Calculated properties

Sr3VPO8 in R3m by HISS => compression modulus 94 GPa
NaTlO2 in R3m by PET-OMAD-S (machine-learned potential) => average volume per atom 13.9 A^3/atom
Li6LaSb3 (lithium lanthanum antimonide) in R-3m by r2SCAN meta-GGA => net spin moment 0.00 Bohr magnetons per atom
CaLaInGa intermetallic in F-43m by r2SCAN meta-GGA => average Bader volume per Ca atom 15.2 Å^3, average Bader volume per La atom 25.9 Å^3, average Bader volume per In atom 37.1 Å^3, average Bader volume per Ga atom 33.2 Å^3
Na2PdO2 (sodium palladium oxide) in Immm, interstitial palladium (Pd_i), optimal growth conditions for forming the defect by r2SCAN with HSE06 band edges (remark: further charges may be stable) => ΔEf(q = 0) with the Fermi energy at the VBM 3.24 eV
C12H10CuIN4 in P-1 by r2SCAN+rVV10 => electron band mass 3.30 m₀
ZnInAlTe2Se2 in C2 by r2SCAN+rVV10 shifted to the HSE06 gap => refractive index extrapolated to infinite wavelength 2.70, high-frequency relative permittivity 7.31, real refractive index (589 nm) 3.08, long-wavelength Δn 0.163, optical anisotropy Δn (589 nm) 0.408, threshold energy for direct absorption of 1 per micrometer 2.12 eV
Fr2CuMnCl6 (francium copper manganese chloride) in I4/mmm by r2SCAN + SOC => orbital moment per Cu atom (M ∥ c) 0.066 Bohr magnetons, orbital magnetic moment of copper with spins along [110] 0.022 Bohr magnetons
Ti3S4Se2 in P3m1, constrained to the Hf3S4Se2 lattice by rVV10 => softest optical mode frequency at q = 0 (negative if unstable) -93.78 cm-1
Ra2MnNpO6 in Fm-3m by r2SCAN+U shifted to the HSE06 gap => absorption coefficient at 589 nm from direct transitions 0.00 per μm, ideal solar conversion efficiency of a 0.5 micron thick PV cell without phonon-assisted absorption 8.5 %
Sn3PbSi2 (tin lead silicide) in Imm2, under biaxial strain of +1.2% in the (100) plane by BEEF-vdW => N(E) within ~0.2 eV of EF 0.161 states/eV per atom, strain energy 1.977 meV atom⁻¹, mean in-plane stress (negative in compression) 0.742 GPa
Tl2Pa3Se8 (thallium protactinium selenide) in C2/m by r2SCAN+rVV10 => opposite-spin valence band edge below the VBM 1.14 eV, absolute difference between majority- and minority-spin CBM energies 0.26 eV
Sc2TaAl9 in P4/mmm by r2SCAN meta-GGA => ⟨ε2^inter⟩ (800–2500 nm) 35
KLi2AgI4 (potassium lithium silver iodide) in Aem2 by GGA-PBEsol => D_calc 3.730 g/cm3, ⟨dNN⟩ 2.825 Å, length of lattice vector a 9.804 Å, lattice parameter b 9.897 Å, unit-cell parameter c 12.27 Å, K–neighbour distance averaged over the 4 closest atoms 3.339 Å
ZnBe3Te4 (zinc beryllium telluride) in P6_3mc by HSE06 hybrid DFT => theoretical energy gap 2.50 eV
ordered HfAuIn0.75Ga0.25 in P-43m by HSE12 => compression modulus 128 GPa